Simulation summary

With r2SCAN, we obtain for In3 Sc1 Zr1 (P21/c) a ρλ product along the least favorable axis of 39.5 ×10⁻¹⁶ Ω m².
Calculations on As2 La1 Pd4 (P42/mnm) with r2SCAN yield a ρλ product along the least favorable axis of 22.3 ×10⁻¹⁶ Ω m².
With r2SCAN, we obtain for Bi2 Ir2 Y7 (Imm2) a ρλ product along the least favorable axis of 84.5 ×10⁻¹⁶ Ω m² and a spin polarization of the current of 14 %.
Calculations on ordered Mg2.5Zn0.5In2 (P4/mmm) with r2SCAN yield a ρλ product along the least favorable axis of 10.4 ×10⁻¹⁶ Ω m².
With r2SCAN, we obtain for V2IrPd (P4/mmm) a ρλ product along the least favorable axis of 14.6 ×10⁻¹⁶ Ω m².
Calculations on In4 Ni15 Si1 (P4/mmm) with r2SCAN yield a ρλ product along the least favorable axis of 19.3 ×10⁻¹⁶ Ω m² and a spin polarization of the current of 27 %.
Calculations on Mn3Rh4Sb (I4/mmm) with r2SCAN yield a ρλ product along the least favorable axis of 33.0 ×10⁻¹⁶ Ω m² and a spin polarization of the current of 79 %.
Calculations on Ge1 V6 W1 (Amm2) with r2SCAN yield a ρλ product along the least favorable axis of 16.5 ×10⁻¹⁶ Ω m².
Calculations on Ca4Al3Ge (Pmm2) with r2SCAN yield a ρλ product along the least favorable axis of 41.8 ×10⁻¹⁶ Ω m².
With r2SCAN, we obtain for Ca3 Ir2 Sn4 (C2/m) a ρλ product along the least favorable axis of 46.2 ×10⁻¹⁶ Ω m².
With r2SCAN, we obtain for CaIr4B4 (P42/n) a ρλ product along the least favorable axis of 40.5 ×10⁻¹⁶ Ω m².
With r2SCAN, we obtain for Ga1 Ni3 Si4 Y2 (P-4m2) a ρλ product along the least favorable axis of 38.5 ×10⁻¹⁶ Ω m².
With r2SCAN, we obtain for Bi1 Ge1 La4 (P21/m) a ρλ product along the least favorable axis of 50.8 ×10⁻¹⁶ Ω m².
Calculations on Ni1 P1 Pr1 (P63/mmc) with r2SCAN yield a ρλ product along the least favorable axis of 38.9 ×10⁻¹⁶ Ω m².
With r2SCAN, we obtain for Ga3 Ni12 Pt1 (P4/mmm) a ρλ product along the least favorable axis of 20.4 ×10⁻¹⁶ Ω m² and a spin polarization of the current of 48 %.
With r2SCAN, we obtain for Al1 Ca2 Si2 (Immm) a ρλ product along the least favorable axis of 66.7 ×10⁻¹⁶ Ω m².
With r2SCAN, we obtain for Cu5 Ge2 Pd1 (Pbam) a ρλ product along the least favorable axis of 10.2 ×10⁻¹⁶ Ω m².
Calculations on Al2 Mn1 Ti5 (I4/mmm) with r2SCAN yield a ρλ product along the least favorable axis of 33.4 ×10⁻¹⁶ Ω m² and a spin polarization of the current of 20 %.
Calculations on ordered Sr0.5Ca0.5Ag (P4/mmm) with r2SCAN yield a ρλ product along the least favorable axis of 11.7 ×10⁻¹⁶ Ω m².
Calculations on Hf2Co3Zn2 (C2/m) with r2SCAN yield a ρλ product along the least favorable axis of 30.8 ×10⁻¹⁶ Ω m² and a spin polarization of the current of 88 %.
With r2SCAN, we obtain for Ir1 Pd2 Y4 (R-3m) a ρλ product along the least favorable axis of 25.3 ×10⁻¹⁶ Ω m².
With r2SCAN, we obtain for Au2 Pd9 Zr1 (P4/mmm) a ρλ product along the least favorable axis of 14.7 ×10⁻¹⁶ Ω m².
With r2SCAN, we obtain for In1 Pd2 Y2 (Immm) a ρλ product along the least favorable axis of 31.7 ×10⁻¹⁶ Ω m².
With r2SCAN+rVV10, we obtain for Bi2 Ga2 Y5 (Cmce) a ρλ product along the least favorable axis of 238 ×10⁻¹⁶ Ω m² and a spin polarization of the current of 83 %.
Calculations on Pd2 Rh1 V2 (I4/mmm) with r2SCAN yield a ρλ product along the least favorable axis of 37.1 ×10⁻¹⁶ Ω m².
Calculations on SrPtBi (P-6m2) with r2SCAN+rVV10 yield a ρλ product along the least favorable axis of 19.6 ×10⁻¹⁶ Ω m².
With r2SCAN+rVV10, we obtain for Ag1 S8 Sn3 Tl2 (R3m) a ρλ product along the least favorable axis of 179 ×10⁻¹⁶ Ω m² and a spin polarization of the current of -100 %.
Calculations on Sc3CBi (Cmmm) with r2SCAN yield a ρλ product along the least favorable axis of 39.6 ×10⁻¹⁶ Ω m² and a spin polarization of the current of -4 %.
Calculations on Br1 Ca1 Eu1 P1 (R3m) with r2SCAN+rVV10 yield a ρλ product along the least favorable axis of 551 ×10⁻¹⁶ Ω m² and a spin polarization of the current of 100 %.
Calculations on Al11 Ti5 (P4mm) with r2SCAN yield a ρλ product along the least favorable axis of 69.2 ×10⁻¹⁶ Ω m².
Calculations on Ca11 O24 Re4 (I41) with r2SCAN yield a ρλ product along the least favorable axis of 332 ×10⁻¹⁶ Ω m² and a spin polarization of the current of 94 %.
With r2SCAN, we obtain for B4 Fe2 Rh3 Y2 (Fmmm) a ρλ product along the least favorable axis of 37.9 ×10⁻¹⁶ Ω m².